Q: What does r2SCAN with spin–orbit coupling give for BaLaCuS3 (space group Pnma)?
A: The valence-band spin splitting is 0.00 meV, the coefficient α of the SOC-induced valence-band spin splitting is 0.00 eV Å, the spin-orbit-induced spin splitting in the conduction band is 0.00 meV and the conduction band spin splitting parameter α_c is 0.00 eV Å.

Q: What does SevenNet-0 (machine-learned potential) give for TiNbGa2As2 (space group P4mm) (at the lattice parameters of TiNbSi2As2) (remark: without LO-TO splitting)?
A: The highest optical phonon frequency at Γ is 279 cm^-1.

Q: What does SevenNet-0 (machine-learned potential) give for SrIr2As2 (space group I4/mmm)?
A: The stiffness matrix element C11 is 137.5 GPa, the stiffness matrix element C12 is 79.66 GPa, the stiffness matrix element C13 is 41.94 GPa, the stiffness matrix element C33 is 56.69 GPa and the stiffness matrix element C44 is -0.39 GPa.

Task: estimate the DFT-LDA result for ordered Mg0.5Hg0.5S (space group P3m1).
Answer: relative total energy (P-4m2 phase taken as zero) 3.26 meV per atom

Task: estimate the r²SCAN result for Pa6UN12 (space group R-3).
Answer: energy above the ground-state hull 0.0 meV per atom, atomisation energy per atom 7.28 eV/atom, mass density 10.78 g cm⁻³ and ΔH_f (incl. SOC) -1.991 eV/atom

Task: estimate the r2SCAN+U result for Ca2NiTaO6 (space group P21/m).
Answer: resistivity–mean free path product along the worst axis 68.3 ×10⁻¹⁶ Ω m² and transport spin polarisation 100 %

Task: estimate the r²SCAN result for Gd3CdAlS7 (space group P63) (remark: the magnetic order is undecided).
Answer: net magnetization 0.0 μ_B/atom

Q: What does r²SCAN give for Mo5Rh6Pd (space group Immm)?
A: The imaginary part of the interband dielectric function at 3 eV is 27 and the imaginary part of the interband dielectric function at 5 eV is 8.7.

Q: What does r2SCAN+rVV10 give for Ca2AtCl3 (space group C2/m)?
A: The energy above the ground-state hull is 45 meV per atom, the mass density is 3.38 g cm⁻³ and the ΔH_f (incl. SOC) is -2.418 eV/atom.

Task: estimate the r²SCAN result for Sc6Ir2O (space group P21/c).
Answer: ρ_ph(300 K) along the best-conducting direction (r2SCAN) 191.01 μΩ cm

Task: estimate the PET-OMAD-S (machine-learned potential) result for MgScNO (space group P4/mmm) (external pressure of 10 GPa) (remark: without LO-TO splitting).
Answer: highest optical phonon frequency at Γ 578 cm^-1

Task: estimate the r²SCAN result for Pt6Zn5Ge (space group Immm).
Answer: optical reflectivity R at 450 nm 45 %, optical reflectivity R at 550 nm 54 %, optical reflectivity R at 633 nm 62 % and optical reflectivity R at 650 nm 64 %

Q: What does r2SCAN+U give for NiVO3 (space group P-1)?
A: The energy above the ground-state hull is 12 meV per atom and the mass density is 5.33 g cm⁻³.

Q: What does MACE-MPA-0 (machine-learned potential) give for Ti2CoPd2Si4 (space group P-3m1)?
A: The ΔH_f is -0.4 eV/atom.

Task: estimate the r²SCAN result for Ti3In (space group Pm-3m).
Answer: avg. Bader charge (Ti) 0.58 e and avg. Bader charge (In) -1.74 e

Task: estimate the r2SCAN+rVV10 result for Er4O3Br4 (space group Pmm2) (remark: 4f levels left out).
Answer: calculated energy band gap 1.2 eV